SrCu2Sn2 (No. 2) | r2SCAN meta-GGA | unit cell volume: 111.9 Å³ | number of atoms in the cell: 5
K2PtC2 (P-3m1) | WC | volume of the unit cell (Z = 1): 117.0 Å³ | volume per atom: 23.40 Å³
Sc3InYN5 (No. 160) | PET-OMAD-S (machine-learned potential) | unit cell volume (hexagonal axes, 30 atoms): 361.0 Å³
CrTiO3 (Cc) | r2SCAN+U+rVV10 | unit cell volume: 203.2 Å³ | number of atoms in the cell: 20 | volume per atom: 10.16 Å³
CuMnVSe4 (No. 6) | r2SCAN+rVV10 | volume of the unit cell (Z = 1): 140.6 Å³
PtSb2 (P-3m1) | PBE+D3(BJ) | unit cell volume (3 atoms): 68.72 Å³
WMo3P6As2 (Cm) | PET-OMAD-S (machine-learned potential) | cell volume V: 358.9 Å³ | number of atoms in the cell: 24
BaAg2Al (No. 166) | DFT (PBEsol) | conventional cell volume (hexagonal axes): 312.6 Å³ | number of formula units Z: 3
GaAlAsSb (No. 156) | DFT-LDA | cell volume V (4 atoms): 100.1 Å³
CaMgF4 (No. 63) | DFT (PBEsol) | volume of the unit cell (Z = 4): 314.9 Å³ | volume per atom: 13.12 Å³
BaPt4O8 (No. 166) | PET-OMat-S (machine-learned potential) | volume of the unit cell (hexagonal axes): 675.6 Å³ | number of formula units Z: 3
BN (No. 42) | DFT-LDA | cell volume: 69.95 Å³ | number of atoms in the cell: 8 | volume per atom: 8.744 Å³
PtS2 (No. 227) | PET-OMAD-S+D3(BJ) (machine-learned potential) | unit-cell volume (Z = 16): 926.3 Å³
La2Au6Al (P-3m1) | SevenNet-l3i5 (machine-learned potential) | unit cell volume (Z = 1): 197.4 Å³
Hf4RuAl (No. 97) | HSE06 hybrid DFT | unit-cell volume: 236.6 Å³ | number of atoms in the cell: 12
Ru3GaAl2 (No. 65) | r2SCAN+SOC | unit-cell volume: 160.0 Å³ | number of atoms in the cell: 12 | volume per atom: 13.33 Å³